BaThZn2Si2 [P-3m1] | DFT-r2SCAN | unit cell volume (Z = 1) 142.4 Å³ | volume per atom 23.74 Å³
C2H6Zn [P21/c] | HSE06+D3 | unit cell volume 179.4 Å³ | number of atoms in the cell 18
ullmannite-type IrBiSe | r2SCAN+D3(BJ) | unit cell volume 251.6 Å³ | number of formula units Z 4
Zr2SnC MAX phase | r2SCAN0 | unit cell volume 142.5 Å³ | number of formula units Z 2
B2H5Cl [P21/m] | r2SCAN+D4 | unit cell volume (Z = 2) 185.6 Å³ | volume per atom 11.60 Å³
TiTaMoCo [F-43m] | MACE-MPA-0 (machine-learned potential) | unit cell volume 240.3 Å³ | number of atoms in the cell 16 | volume per atom 15.02 Å³
CuFeF6 [Pn-3] | r2SCAN+U | unit cell volume (Z = 4) 399.4 Å³
quaternary Heusler TiFeCoAl | DFT-r2SCAN | unit cell volume 191.2 Å³ | number of atoms in the cell 16 | volume per atom 11.95 Å³
In2S [Cmcm] | r2SCAN+D4+SOC | unit cell volume (12 atoms) 291.3 Å³ | volume per atom 24.28 Å³
rhabdophane-type LaPO4 | DFT-r2SCAN | unit cell volume (Z = 3) 293.2 Å³ | volume per atom 16.29 Å³
BaAgZnGa2 [I-4m2] | r2SCAN+SOC | unit cell volume (Z = 2) 226.7 Å³
CrRh [P4/mmm] | DFT-PBEsol | unit cell volume (2 atoms) 24.86 Å³
SrYCoO4 [I4mm] | DFT-PBEsol | unit cell volume (Z = 2) 162.3 Å³ | volume per atom 11.59 Å³
Pb2MgSTeSe [Cm] | MACE-MPA-0 (machine-learned potential) | unit cell volume 680.3 Å³ | number of atoms in the cell 24
Rb2ScInIBr5 [P1] | DFT-PBEsol | unit cell volume 364.1 Å³ | number of atoms in the cell 10 | volume per atom 36.41 Å³
Cd2ZnTe3 [Cc] | Stillinger-Weber (force field) | unit cell volume 768.2 Å³ | number of atoms in the cell 24